{"compound": "AgYS2", "space_group": "Amm2", "method": "DFT-PBEsol", "unit cell volume (Z = 8) [Å³]": 706.9}
{"compound": "MgBeGe2As4", "space_group": "I-4", "method": "SevenNet-l3i5 (machine-learned potential)", "unit cell volume [Å³]": 366.6, "number of formula units Z": 2, "volume per atom [Å³]": 22.91}
{"compound": "Sr3Cu4As4", "space_group": "P-3m1", "method": "DFT (r2SCAN)", "unit cell volume [Å³]": 237.2, "number of formula units Z": 1}
{"compound": "CaRuRhP2", "space_group": "I-4m2", "method": "DFT (r2SCAN)", "unit cell volume (Z = 2) [Å³]": 157.8, "volume per atom [Å³]": 15.78}
{"compound": "delafossite CuRhO2", "space_group": "R-3m", "method": "vdW-DF-cx", "unit cell volume (hexagonal axes) [Å³]": 139.5, "number of atoms in the cell": 12}
{"compound": "LaHfO2(AsO4)", "space_group": "Pc", "method": "r²SCAN+rVV10", "unit cell volume [Å³]": 907.9, "number of formula units Z": 8}
{"compound": "WHf3Se8", "space_group": "P-6m2", "method": "rVV10", "unit cell volume [Å³]": 295.5, "number of atoms in the cell": 12, "volume per atom [Å³]": 24.62}
{"compound": "Cs3AuSi4", "space_group": "Pmmn", "method": "DFT (r2SCAN)", "unit cell volume [Å³]": 567.4, "number of atoms in the cell": 16, "volume per atom [Å³]": 35.46}